When Ba3MgMo2O9 (C2) is calculated with r²SCAN+U, the vibrational free energy at 50 K is 58 meV/atom, the vibrational free energy at 100 K is 56 meV/atom, the vibrational free energy at 200 K is 45 meV/atom, the vibrational free energy at 298 K is 26 meV/atom, the vibrational free energy at 600 K is -69 meV/atom and the vibrational free energy at 1000 K is -253 meV/atom.
We ran r²SCAN+U on GaMnO6Te (C2/c) and found that its vibrational free energy at 50 K is 74 meV/atom, its vibrational free energy at 100 K is 73 meV/atom, its vibrational free energy at 200 K is 67 meV/atom, its vibrational free energy at 298 K is 53 meV/atom, its vibrational free energy at 600 K is -22 meV/atom and its vibrational free energy at 1000 K is -176 meV/atom.
When Ni3VO4(AsO4) (C2/m) is calculated with r²SCAN+U, the vibrational free energy at 50 K is 74 meV/atom, the vibrational free energy at 100 K is 73 meV/atom, the vibrational free energy at 200 K is 66 meV/atom, the vibrational free energy at 298 K is 52 meV/atom, the vibrational free energy at 600 K is -26 meV/atom and the vibrational free energy at 1000 K is -183 meV/atom.
When BaNa2O6Si2 (P21) is calculated with r2SCAN, the vibrational free energy at 50 K is 76 meV/atom, the vibrational free energy at 100 K is 74 meV/atom, the vibrational free energy at 200 K is 63 meV/atom, the vibrational free energy at 298 K is 45 meV/atom, the vibrational free energy at 600 K is -43 meV/atom and the vibrational free energy at 1000 K is -214 meV/atom.